crystal & space group & method & result \\
\hline
NbMn4Ga & F-43m & r2SCAN meta-GGA & plasma frequency 2.48 eV; rms Fermi velocity 1.99 ×10⁵ m/s; resistivity times mean free path 17.4 ×10⁻¹⁶ Ω m² \\
Ir1 La2 Rh3 Si4 & No. 115 & r2SCAN meta-GGA & plasma frequency 4.02 eV; rms Fermi velocity 4.05 ×10⁵ m/s; resistivity times mean free path 13.7 ×10⁻¹⁶ Ω m²; lowest plasma frequency 2.15 eV; highest plasma frequency 4.68 eV; resistivity times mean free path along best axis 10.5 ×10⁻¹⁶ Ω m² \\
Ag5 Ga5 Mg2 & No. 12 & r2SCAN meta-GGA & plasma frequency 6.77 eV; rms Fermi velocity 9.71 ×10⁵ m/s; resistivity times mean free path 11.1 ×10⁻¹⁶ Ω m²; lowest plasma frequency 6.14 eV; highest plasma frequency 7.25 eV; resistivity times mean free path along best axis 10.3 ×10⁻¹⁶ Ω m² \\
Cr1 Rh6 Sc1 & No. 123 & r2SCAN meta-GGA & plasma frequency 4.22 eV; rms Fermi velocity 3.23 ×10⁵ m/s; resistivity times mean free path 10.1 ×10⁻¹⁶ Ω m²; lowest plasma frequency 3.47 eV; highest plasma frequency 4.56 eV; resistivity times mean free path along best axis 9.14 ×10⁻¹⁶ Ω m² \\
Au5 Ge1 Mg4 & No. 123 & r2SCAN meta-GGA & plasma frequency 6.36 eV; rms Fermi velocity 10.2 ×10⁵ m/s; resistivity times mean free path 13.1 ×10⁻¹⁶ Ω m²; lowest plasma frequency 5.49 eV; highest plasma frequency 6.75 eV; resistivity times mean free path along best axis 11.8 ×10⁻¹⁶ Ω m² \\
Fe1 W2 & No. 140 & r2SCAN meta-GGA & plasma frequency 2.99 eV; rms Fermi velocity 2.76 ×10⁵ m/s; resistivity times mean free path 15.7 ×10⁻¹⁶ Ω m²; lowest plasma frequency 2.95 eV; highest plasma frequency 3.06 eV; resistivity times mean free path along best axis 15.6 ×10⁻¹⁶ Ω m² \\
lanthanum sesquicarbide (La2C3) & No. 220 & r2SCAN meta-GGA & plasma frequency 1.29 eV; rms Fermi velocity 1.51 ×10⁵ m/s; resistivity times mean free path 48.5 ×10⁻¹⁶ Ω m² \\
W3BC & Cmcm & r2SCAN meta-GGA & plasma frequency 4.93 eV; rms Fermi velocity 5.37 ×10⁵ m/s; resistivity times mean free path 11.4 ×10⁻¹⁶ Ω m²; lowest plasma frequency 4.09 eV; highest plasma frequency 6.18 eV; resistivity times mean free path along best axis 7.17 ×10⁻¹⁶ Ω m² \\
Au5Cd8 & I-43m & r2SCAN meta-GGA & plasma frequency 5.26 eV; rms Fermi velocity 11.3 ×10⁵ m/s; resistivity times mean free path 20.8 ×10⁻¹⁶ Ω m² \\
Ca6 O8 Sb1 & No. 225 & r2SCAN meta-GGA & plasma frequency 1.87 eV; rms Fermi velocity 3.42 ×10⁵ m/s; resistivity times mean free path 49.9 ×10⁻¹⁶ Ω m² \\
BaCaAu2Sn2 & P-3m1 & r2SCAN meta-GGA & plasma frequency 3.54 eV; rms Fermi velocity 6.32 ×10⁵ m/s; resistivity times mean free path 26.3 ×10⁻¹⁶ Ω m²; lowest plasma frequency 2.91 eV; highest plasma frequency 3.82 eV; resistivity times mean free path along best axis 23.8 ×10⁻¹⁶ Ω m² \\
Ba3 Cu6 Ga5 & No. 71 & r2SCAN meta-GGA & plasma frequency 3.43 eV; rms Fermi velocity 4.00 ×10⁵ m/s; resistivity times mean free path 19.5 ×10⁻¹⁶ Ω m²; lowest plasma frequency 2.43 eV; highest plasma frequency 4.46 eV; resistivity times mean free path along best axis 12.2 ×10⁻¹⁶ Ω m² \\
Bi3 S1 Y5 & No. 193 & r²SCAN+rVV10 & plasma frequency 2.17 eV; rms Fermi velocity 2.90 ×10⁵ m/s; resistivity times mean free path 32.9 ×10⁻¹⁶ Ω m²; lowest plasma frequency 1.72 eV; highest plasma frequency 2.87 eV; resistivity times mean free path along best axis 20.0 ×10⁻¹⁶ Ω m² \\
Sc5 Y3 & No. 25 & r2SCAN meta-GGA & plasma frequency 2.63 eV; rms Fermi velocity 2.80 ×10⁵ m/s; resistivity times mean free path 20.9 ×10⁻¹⁶ Ω m²; lowest plasma frequency 1.85 eV; highest plasma frequency 3.27 eV; resistivity times mean free path along best axis 14.1 ×10⁻¹⁶ Ω m² \\
As4 La3 Ni2 Rh2 & No. 164 & r2SCAN meta-GGA & plasma frequency 3.28 eV; rms Fermi velocity 4.25 ×10⁵ m/s; resistivity times mean free path 20.6 ×10⁻¹⁶ Ω m²; lowest plasma frequency 0.59 eV; highest plasma frequency 3.99 eV; resistivity times mean free path along best axis 13.9 ×10⁻¹⁶ Ω m² \\
Cu1 Rh2 Y5 & No. 140 & r2SCAN meta-GGA & plasma frequency 2.15 eV; rms Fermi velocity 2.69 ×10⁵ m/s; resistivity times mean free path 30.3 ×10⁻¹⁶ Ω m²; lowest plasma frequency 2.05 eV; highest plasma frequency 2.20 eV; resistivity times mean free path along best axis 29.4 ×10⁻¹⁶ Ω m² \\
Au5 Bi6 & No. 12 & r²SCAN+rVV10 & plasma frequency 5.19 eV; rms Fermi velocity 8.06 ×10⁵ m/s; resistivity times mean free path 15.8 ×10⁻¹⁶ Ω m²; lowest plasma frequency 4.64 eV; highest plasma frequency 5.48 eV; resistivity times mean free path along best axis 14.1 ×10⁻¹⁶ Ω m² \\
Ca6 Pd2 Sn1 & No. 71 & r2SCAN meta-GGA & plasma frequency 2.12 eV; rms Fermi velocity 3.49 ×10⁵ m/s; resistivity times mean free path 42.9 ×10⁻¹⁶ Ω m²; lowest plasma frequency 1.57 eV; highest plasma frequency 2.89 eV; resistivity times mean free path along best axis 27.1 ×10⁻¹⁶ Ω m² \\
Au4 Sc5 Zn1 & No. 123 & r2SCAN meta-GGA & plasma frequency 4.82 eV; rms Fermi velocity 5.43 ×10⁵ m/s; resistivity times mean free path 11.9 ×10⁻¹⁶ Ω m²; lowest plasma frequency 3.95 eV; highest plasma frequency 5.21 eV; resistivity times mean free path along best axis 10.2 ×10⁻¹⁶ Ω m² \\
Al1 In3 La2 Zn4 & No. 115 & r2SCAN meta-GGA & plasma frequency 4.52 eV; rms Fermi velocity 7.56 ×10⁵ m/s; resistivity times mean free path 19.0 ×10⁻¹⁶ Ω m²; lowest plasma frequency 3.88 eV; highest plasma frequency 4.80 eV; resistivity times mean free path along best axis 17.4 ×10⁻¹⁶ Ω m² \\
Ag1 Mg8 Zn2 & No. 12 & r2SCAN meta-GGA & plasma frequency 6.10 eV; rms Fermi velocity 9.61 ×10⁵ m/s; resistivity times mean free path 13.4 ×10⁻¹⁶ Ω m²; lowest plasma frequency 5.70 eV; highest plasma frequency 6.57 eV; resistivity times mean free path along best axis 11.8 ×10⁻¹⁶ Ω m² \\
Ga3 Mg13 & No. 38 & r2SCAN meta-GGA & plasma frequency 4.39 eV; rms Fermi velocity 6.56 ×10⁵ m/s; resistivity times mean free path 18.1 ×10⁻¹⁶ Ω m²; lowest plasma frequency 4.19 eV; highest plasma frequency 4.51 eV; resistivity times mean free path along best axis 17.3 ×10⁻¹⁶ Ω m² \\
Al4 C1 N3 V8 & No. 164 & r2SCAN meta-GGA & plasma frequency 2.89 eV; rms Fermi velocity 2.61 ×10⁵ m/s; resistivity times mean free path 17.6 ×10⁻¹⁶ Ω m²; lowest plasma frequency 0.93 eV; highest plasma frequency 3.47 eV; resistivity times mean free path along best axis 12.4 ×10⁻¹⁶ Ω m² \\
Au6 Ca3 Ge4 Mg1 & No. 44 & r2SCAN meta-GGA & plasma frequency 3.40 eV; rms Fermi velocity 6.42 ×10⁵ m/s; resistivity times mean free path 29.3 ×10⁻¹⁶ Ω m²; lowest plasma frequency 2.65 eV; highest plasma frequency 4.41 eV; resistivity times mean free path along best axis 17.8 ×10⁻¹⁶ Ω m² \\
B1 C1 Sc1 & No. 194 & r2SCAN meta-GGA & plasma frequency 4.60 eV; rms Fermi velocity 7.83 ×10⁵ m/s; resistivity times mean free path 18.6 ×10⁻¹⁶ Ω m²; lowest plasma frequency 4.58 eV; highest plasma frequency 4.64 eV; resistivity times mean free path along best axis 17.0 ×10⁻¹⁶ Ω m² \\
ZnMn4Se8 & F-43m & r2SCAN meta-GGA & plasma frequency 2.20 eV; rms Fermi velocity 3.35 ×10⁵ m/s; resistivity times mean free path 37.8 ×10⁻¹⁶ Ω m²; spin polarisation of current 100 % \\
Al1 Cu1 Sc1 Y1 & No. 216 & r2SCAN meta-GGA & plasma frequency 3.38 eV; rms Fermi velocity 3.76 ×10⁵ m/s; resistivity times mean free path 17.0 ×10⁻¹⁶ Ω m² \\
Au2 F1 O1 Rb6 & No. 166 & r²SCAN+rVV10 & plasma frequency 1.56 eV; rms Fermi velocity 2.75 ×10⁵ m/s; resistivity times mean free path 60.3 ×10⁻¹⁶ Ω m²; lowest plasma frequency 0.97 eV; highest plasma frequency 1.78 eV; resistivity times mean free path along best axis 48.7 ×10⁻¹⁶ Ω m² \\
Ag2 Cu1 Sc1 & No. 119 & r2SCAN meta-GGA & plasma frequency 4.85 eV; rms Fermi velocity 6.16 ×10⁵ m/s; resistivity times mean free path 13.7 ×10⁻¹⁶ Ω m²; lowest plasma frequency 3.63 eV; highest plasma frequency 5.35 eV; resistivity times mean free path along best axis 11.5 ×10⁻¹⁶ Ω m² \\
Au1 Ca1 Zn2 & No. 63 & r2SCAN meta-GGA & plasma frequency 4.33 eV; rms Fermi velocity 5.52 ×10⁵ m/s; resistivity times mean free path 15.8 ×10⁻¹⁶ Ω m²; lowest plasma frequency 2.97 eV; highest plasma frequency 5.15 eV; resistivity times mean free path along best axis 11.2 ×10⁻¹⁶ Ω m² \\
Cu3 Pd3 Se8 & No. 166 & r2SCAN meta-GGA & plasma frequency 2.67 eV; rms Fermi velocity 2.96 ×10⁵ m/s; resistivity times mean free path 23.6 ×10⁻¹⁶ Ω m²; lowest plasma frequency 2.63 eV; highest plasma frequency 2.68 eV; resistivity times mean free path along best axis 23.6 ×10⁻¹⁶ Ω m² \\
C1 Ge2 Mo2 Sc2 & No. 12 & r2SCAN meta-GGA & plasma frequency 2.55 eV; rms Fermi velocity 4.32 ×10⁵ m/s; resistivity times mean free path 35.1 ×10⁻¹⁶ Ω m²; lowest plasma frequency 2.30 eV; highest plasma frequency 2.85 eV; resistivity times mean free path along best axis 28.4 ×10⁻¹⁶ Ω m² \\